{"formula": "C13H18ClNO", "sg": "P-1", "xc": "r²SCAN+rVV10", "calculated Eg (direct) [eV]": 3.64}
{"formula": "La4RhAg", "sg": "C2/c", "xc": "r²SCAN", "volume per atom [Å3/atom]": 30}